Computed values

| Formula | Space group | Theory | Cell volume V (Z = 2) [Å³] |
|---|---|---|---|
| Hf3 O10 Sr4 | I4/mmm | DFT (r2SCAN) | 492.3 |